Computed values

Crystal  Symmetry  Theory  Result
NiPd3Sb4Sr2  P-4m2  r2SCAN meta-GGA  shortest Ni–Sb bond length 2.64 Å; shortest Pd–Sb bond length 2.64 Å; shortest Sr–Ni bond length 3.45 Å
Bi2La5Sn  Pbam  r²SCAN+rVV10  shortest La–Sn bond length 3.11 Å; shortest La–Bi bond length 3.38 Å
Ag2Ba3N  C2/c  r2SCAN meta-GGA  shortest Ba–N bond length 2.47 Å; distance between nearest silver atoms 2.84 Å
Pd6SiSr2Zn  C2/m  r2SCAN meta-GGA  shortest Pd–Si bond length 2.35 Å; shortest Pd–Zn bond length 2.54 Å; shortest Sr–Pd bond length 3.15 Å
Ba8Bi5Se  I-4  r²SCAN+rVV10  shortest Ba–Se bond length 3.40 Å; shortest Ba–Bi bond length 3.50 Å
GaRh2Zn  P4/mmm  r2SCAN meta-GGA  shortest Rh–Ga bond length 2.57 Å; shortest Rh–Zn bond length 2.61 Å
Al2Si7Sr5  C2/m  r2SCAN meta-GGA  distance between nearest silicon atoms 2.40 Å; shortest Al–Si bond length 2.41 Å; shortest Sr–Si bond length 3.18 Å
α-B  R-3m  r2SCAN meta-GGA  distance between nearest boron atoms 1.67 Å
Au4Ir3La8Rh  R-3m  r2SCAN meta-GGA  shortest La–Ir bond length 2.90 Å; shortest La–Rh bond length 2.91 Å; shortest La–Au bond length 3.17 Å
MgO6PtSr2  Fm-3m  r2SCAN meta-GGA  shortest Pt–O bond length 1.93 Å; shortest Mg–O bond length 2.01 Å; shortest Sr–O bond length 2.79 Å
Br6Fr2LiYb  Fm-3m  r²SCAN+rVV10  shortest Li–Br bond length 2.73 Å; shortest Yb–Br bond length 2.75 Å; shortest Fr–Br bond length 3.88 Å
AsMgPSi  I2_12_12_1  r2SCAN meta-GGA  shortest Si–P bond length 2.26 Å; shortest Si–As bond length 2.35 Å; shortest Mg–P bond length 2.56 Å
AlMgPd6  P4/mmm  r2SCAN meta-GGA  distance between nearest palladium atoms 2.71 Å; shortest Pd–Al bond length 2.72 Å; shortest Mg–Pd bond length 2.78 Å
Ca2SeS  R-3m  r2SCAN meta-GGA  shortest Ca–S bond length 2.87 Å; shortest Ca–Se bond length 2.94 Å
Rh5CuAl4  P4/mmm  r2SCAN meta-GGA  shortest Rh–Al bond length 2.51 Å; shortest Rh–Cu bond length 2.59 Å
AuCo4Ti5  P4/mmm  r2SCAN meta-GGA  shortest Ti–Co bond length 2.56 Å; shortest Ti–Au bond length 2.86 Å
SSc6Te2  C2/m  r2SCAN meta-GGA  shortest Sc–S bond length 2.52 Å; shortest Sc–Te bond length 2.95 Å
Cu2P3Zr2  C2/m  r2SCAN meta-GGA  shortest Cu–P bond length 2.27 Å; shortest Zr–P bond length 2.65 Å
Ca2In3  Fdd2  r2SCAN meta-GGA  distance between nearest indium atoms 2.96 Å; shortest Ca–In bond length 3.24 Å
Al5Ni4V  P4/mmm  r2SCAN meta-GGA  shortest Ni–Al bond length 2.47 Å; shortest V–Al bond length 2.76 Å
BaZn2AlSn  I4mm  r2SCAN meta-GGA  shortest Zn–Al bond length 2.64 Å; shortest Zn–Sn bond length 2.78 Å; shortest Ba–Zn bond length 3.52 Å
P3Rb4  Cmcm  r²SCAN+rVV10  distance between nearest phosphorus atoms 2.18 Å; shortest Rb–P bond length 3.44 Å
Cs2F6SbTl  R3  r2SCAN meta-GGA  shortest Sb–F bond length 2.01 Å; shortest Tl–F bond length 2.51 Å; shortest Cs–F bond length 2.96 Å
Ga2Ni2Si  P-3m1  r2SCAN meta-GGA  shortest Ni–Si bond length 2.36 Å; shortest Ni–Ga bond length 2.44 Å